* Zr2Se3 (space group P-31c): DFT-r2SCAN states at the Fermi level 0.42 per eV per atom
* RhNi₄Mo (space group #12): DFT-r2SCAN states at the Fermi level 0.93 per eV per atom